Calculated properties

Task: estimate the r²SCAN result for EuPdAl4Si2 [P4/mmm].
Answer: cell volume V (8 atoms) 145.1 Å³